orthorhombic Li2O6TeTi [Pnn2]; HSE06 hybrid DFT; unit cell volume (20 atoms) 208.0 Å³
tetragonal Al3Co2Si3 [I-4m2]; r2SCAN meta-GGA; unit cell volume 235.2 Å³; number of formula units Z 2; volume per atom 14.70 Å³